Computed values

ScCu5Ga7 (Imm2, no. 44)
functional: r²SCAN
R at λ = 450 nm: 68 %
R at λ = 550 nm: 66 %
R at λ = 633 nm: 66 %
R at λ = 650 nm: 65 %

indium gallium zinc oxide (R3m, no. 160), Pb substitutional on Zn
functional: r²SCAN with HSE06 band edges
remark: further charges may be stable
300 K emission peak width (FWHM) for capture of a VBM hole by the +1 charge state: 0.59 eV

RbK2I2 (P4/nmm, no. 129), (113) surface
functional: r²SCAN+rVV10
surface energy: 0.2 J m-2

FeSi-type PdGa, electron carriers
functional: r²SCAN+SOC
remark: The undoped crystal's own electrons and holes change the coefficient by 10 μV/K or more up to 10²¹ per cm³ at 300 K, up to 10²¹ at 600 K and up to 10²¹ at 900 K, and the second set's often at heavier doping and lower temperature too. Those values, of which some even have their sign reversed, hang on the overlap, and on giving electrons and holes the same relaxation time. HSE06 gives these bands no gap
300 K Seebeck coefficient when doped to 1e+18 carriers per cubic centimeter: 8 μV/K
300 K Seebeck coefficient when doped to 1e+19 carriers per cubic centimeter: 8 μV/K
300 K Seebeck coefficient when doped to 1e+20 carriers per cubic centimeter: 8 μV/K
300 K Seebeck coefficient when doped to 1e+21 carriers per cubic centimeter: 6 μV/K

F-43m ZnSe(110) on I4/mmm Bi2O2Te(103)
functional: r²SCAN+rVV10 with HSE06 band edges
barrier height for holes going from ZnSe to Bi2O2Te: -0.78 eV

C10H24GaN3 (P-1, no. 2)
functional: r²SCAN+rVV10
calculated min. direct gap: 4.50 eV

NpAmO3 (Pnma, no. 62)
functional: r²SCAN+U
first-neighbor distance r(Np–O): 2.26 Å
first-neighbor distance r(Am–O): 2.42 Å

W13Mo3 (Amm2)
functional: r²SCAN
D_calc: 17.52 g/cm^3
decomposition energy ΔEd (compound minus competing phases): 3 meV atom⁻¹
E_coh per atom: 7.53 eV atom⁻¹
DOS at the Fermi level: 0.38 per eV per atom

Y3Al (Immm, no. 71)
functional: r²SCAN
formation energy per atom: -0.2 eV atom⁻¹

GaAl2 (Fddd, no. 70)
functional: r²SCAN
bandwidth of hyperbolic dispersion: 0.00 eV
mean imaginary part of the interband dielectric function from 800 to 2500 nm: 87

FePd(100)/WC(10-10) stack
functional: r²SCAN+rVV10
minimum distance across the interface d_min: 1.88 Å

C19H14F6N2 (P-1, no. 2), P = 1.5 GPa
functional: rVV10
remark: doubtful: the cell isn't fully relaxed
hole effective mass mh* harmonically averaged over directions: 3.582 m₀